{"compound": "Hf2MnIn", "space_group": "P4/mmm, no. 123", "method": "PBEsol+DMFT", "electronic heat capacity coefficient γ [mJ/(mol K²)]": 4.836}